crystal, space group, system, method, remark, γ_surf [J/m2], experiment
ScHf3Be4Ge4, P-3m1, (01-14) slab, DFT (PBEsol), -, 1.84, -
ordered W0.5Mo0.5Tc, Fm-3m, (311) slab, r2SCAN meta-GGA, -, 3.00, -
rock-salt InAs, Fm-3m, "(110) surface, 4.0 Å film", vdW-DF-cx, doubtful: it includes the strain energy of another functional's geometry, 0.64, "InAs (F-43m): surface energy = 0.43 J/m² (single crystal, (110) face, indentation)"
BeCdGe2P4, I-4, "(100) slab, a half layer of P termination above P", r2SCAN meta-GGA, -, 0.74, -
Cu2Au, P-3m1, (10-10) slab, r2SCAN meta-GGA, -, 1.06, -
Zr4Cu2In5, P2/m, (001) surface, r2SCAN meta-GGA, -, 1.34, -
calciborite (calcium metaborate), Pccn, "(010) slab, O termination above Ca", r2SCAN meta-GGA, -, 0.45, -
KZnSb, P-6m2, (11-23) slab, r2SCAN meta-GGA, -, 0.42, -
ordered Mg0.8Hg0.2S, R3m, (11-23) slab, r2SCAN meta-GGA, -, 0.67, -
zinc-blende beryllium telluride, -, (110) slab, r2SCAN+rVV10, -, 0.59, -
Cu3VSe2S2, Cmm2, (021) slab, r2SCAN meta-GGA, may be polar, 0.65, -
In2Se5, I4/m, "(100) surface, 10.9 Å film", r2SCAN meta-GGA, -, 0.20, -